{"compound": "CoIrB2", "space_group": "Pmc21", "method": "DFT-r2SCAN", "total magnetic moment [μB per formula unit]": 0.00}